[DFT-PBEsol] Co2PtNi [Amm2], -4.5% equibiaxial strain in (100) (remark: doubtful): strain along the (100) plane normal = 3.328 %